{"formula": "Li7NbN4", "sg": "P4_2/nmc", "xc": "r²SCAN+SOC", "energy separation of the spin-split valence bands [meV]": 0.00, "VB spin-splitting coefficient α [eV Å]": 0.00, "conduction-band spin splitting Δ_c [meV]": 0.00, "spin-splitting parameter α of the conduction band [eV Å]": 0.00}
{"formula": "Ba3Rh2WO9", "sg": "P6_3/mmc", "xc": "r²SCAN+SOC", "energy separation of the spin-split valence bands [meV]": 0.00, "VB spin-splitting coefficient α [eV Å]": 0.00, "conduction-band spin splitting Δ_c [meV]": 0.00, "spin-splitting parameter α of the conduction band [eV Å]": 0.00}
{"formula": "C3H6IN3S2", "sg": "C2/c", "xc": "r²SCAN+SOC", "energy separation of the spin-split valence bands [meV]": 0.00, "VB spin-splitting coefficient α [eV Å]": 0.00, "conduction-band spin splitting Δ_c [meV]": 0.00, "spin-splitting parameter α of the conduction band [eV Å]": 0.00}
{"formula": "ordered CsMg0.5Zn0.5As", "sg": "Ibam", "xc": "r²SCAN+SOC", "energy separation of the spin-split valence bands [meV]": 0.00, "VB spin-splitting coefficient α [eV Å]": 0.00, "conduction-band spin splitting Δ_c [meV]": 0.00, "spin-splitting parameter α of the conduction band [eV Å]": 0.00}
{"formula": "RbNaLiP", "sg": "R3m", "xc": "r²SCAN+SOC", "energy separation of the spin-split valence bands [meV]": 0.00, "conduction-band spin splitting Δ_c [meV]": 0.00}
{"formula": "Tl3PbCl5", "sg": "P4_1", "xc": "r²SCAN+SOC", "energy separation of the spin-split valence bands [meV]": 14, "conduction-band spin splitting Δ_c [meV]": 36, "spin-splitting parameter α of the conduction band [eV Å]": 0.25}
{"formula": "K3TaPo4", "sg": "I-43m", "xc": "r²SCAN+SOC", "energy separation of the spin-split valence bands [meV]": 7, "conduction-band spin splitting Δ_c [meV]": 3}
{"formula": "MgSO3", "sg": "P2_1/c", "xc": "r²SCAN+SOC", "energy separation of the spin-split valence bands [meV]": 0.00, "VB spin-splitting coefficient α [eV Å]": 0.00, "conduction-band spin splitting Δ_c [meV]": 0.00, "spin-splitting parameter α of the conduction band [eV Å]": 0.00}
{"formula": "ZnSn(SO4)3", "sg": "R3c", "xc": "r²SCAN+SOC", "energy separation of the spin-split valence bands [meV]": 0.00, "conduction-band spin splitting Δ_c [meV]": 0.00}
{"formula": "BaYAuTe2S", "sg": "Cmcm", "xc": "r²SCAN+SOC", "energy separation of the spin-split valence bands [meV]": 0.00, "VB spin-splitting coefficient α [eV Å]": 0.00, "conduction-band spin splitting Δ_c [meV]": 0.00, "spin-splitting parameter α of the conduction band [eV Å]": 0.00}
{"formula": "CuScSnSe2S", "sg": "Cmcm", "xc": "r²SCAN+SOC", "energy separation of the spin-split valence bands [meV]": 0.00, "VB spin-splitting coefficient α [eV Å]": 0.00, "conduction-band spin splitting Δ_c [meV]": 0.00, "spin-splitting parameter α of the conduction band [eV Å]": 0.00}
{"formula": "Li6SeO6", "sg": "R-3", "xc": "r²SCAN+SOC", "energy separation of the spin-split valence bands [meV]": 0.00, "VB spin-splitting coefficient α [eV Å]": 0.00, "conduction-band spin splitting Δ_c [meV]": 0.00, "spin-splitting parameter α of the conduction band [eV Å]": 0.00}